First-principles data

[r²SCAN] hexagonal ZrTiGa in P63/mmc: total spin moment = 0.00 μB per formula unit
[r²SCAN] tetragonal BaTa4O6 in P4/mmm: total spin moment = 0.00 μB per formula unit
[r²SCAN] tetragonal Dy2Pd2In in P4/mbm (remark: 4f moments left out): total spin moment = 0.00 μB per formula unit
[HSE06] hexagonal Lu11Ag9F42 in P-6: total spin moment = 0.00 μB per formula unit
[r2SCAN+rVV10] monoclinic C10H6Cd2Cl4CuN4O4 in C2/c: total spin moment = 0.00 μB per formula unit
[r²SCAN] cubic YbPdH3 in Pm-3m: total spin moment = 0.00 μB per formula unit
[r²SCAN] tetragonal FeSn in P4/mmm: total spin moment = 0.00 μB per formula unit
[r²SCAN] tetragonal FeRuPd2Al4 in P4/mmm: total spin moment = 0.00 μB per formula unit
[r2SCAN+rVV10] tetragonal CsBS2 in I4/mcm: total spin moment = 0.00 μB per formula unit
[r²SCAN] monoclinic LuCd4O(BO3)3 in Cm: total spin moment = 0.00 μB per formula unit
[r²SCAN] GeTa3(PO4)6 in R3: total spin moment = 1.00 μB per formula unit
[r²SCAN] tetragonal Fe8Si in I4/mmm: total spin moment = 20.64 μB per formula unit
[r²SCAN] orthorhombic ZnGaAlO4 in Imma: total spin moment = 0.00 μB per formula unit
[r²SCAN] tetragonal MgRh2Ga in P4/mmm: total spin moment = 0.00 μB per formula unit
[r2SCAN+D4] orthorhombic AgC4N3 in Ima2: total spin moment = 0.00 μB per formula unit
[r²SCAN] trigonal Hf2CH in P3m1: total spin moment = 0.00 μB per formula unit
[r²SCAN] orthorhombic BiCdO2I in Cmcm: total spin moment = 0.00 μB per formula unit
[r²SCAN] tetragonal SrMgVO4 in I4mm (remark: another spin order may be lower): total spin moment = 1.00 μB per formula unit
[r²SCAN] monoclinic YCrOSe2 in C2/m: total spin moment = 0.00 μB per formula unit
[TASK] tetragonal EuFCl in P4/nmm: total spin moment = 7.00 μB per formula unit
[LDA] cubic Rb2RuBr6 in Fm-3m (remark: other calculations of this phase find no net moment): total spin moment = 1.99 μB per formula unit
[r²SCAN] orthorhombic CuHgPS4 in Pna21: total spin moment = 0.00 μB per formula unit
[PBEsol] orthorhombic Fe2CoAu in Pmmm (remark: another spin order may be lower): total spin moment = 7.04 μB per formula unit
[r2SCAN+rVV10] monoclinic RuNF2 in Cc: total spin moment = 0.00 μB per formula unit
[HISS] trigonal Ca2MnI6 in P-31m (remark: another spin order may be lower): total spin moment = 5.00 μB per formula unit
[r²SCAN] rhombohedral RbYO2 in R-3m: total spin moment = 0.00 μB per formula unit
[r²SCAN] Mn6Fe3CoGe6 in P312 (remark: another spin order may be lower): total spin moment = 26.43 μB per formula unit
[r2SCAN+rVV10] monoclinic AuScCl4 in C2/c: total spin moment = 0.00 μB per formula unit
[r2SCAN+rVV10] Pt3SnBi2 in Cmcm: total spin moment = 0.00 μB per formula unit
[PBEsol] FePtMnNi5 in P4/mmm (remark: another spin order may be lower): total spin moment = 9.40 μB per formula unit
[r2SCAN+rVV10] orthorhombic Y2Cu2MgS5 in Cmc21: total spin moment = 0.00 μB per formula unit
[r²SCAN] trigonal HfIr2Si2 in P-3m1: total spin moment = 0.00 μB per formula unit